{"formula": "BaPt2Zn9", "sg": "I41/amd", "xc": "r2SCAN", "unscreened Drude plasma frequency ħω_p [eV]": 3.35, "minimum Drude plasma frequency over polarization directions [eV]": 3.26, "energy of the lowest-lying plasmon [eV]": 11.85, "negative of the ratio of the real to the imaginary part of the permittivity at 633 nm": 0.50, "absorptance averaged over the solar spectrum in the opaque limit [%]": 33, "luminous transmittance of a 10 nm thick film [%]": 25}
{"formula": "Ta2IrSe6", "sg": "C2/m", "xc": "r2SCAN+rVV10", "unscreened Drude plasma frequency ħω_p [eV]": 2.13, "minimum Drude plasma frequency over polarization directions [eV]": 0.47, "energy of the lowest-lying plasmon [eV]": 20.90, "absorptance averaged over the solar spectrum in the opaque limit [%]": 66, "luminous transmittance of a 10 nm thick film [%]": 48, "width of the energy range where the principal components of Re ε differ in sign [eV]": 0.52}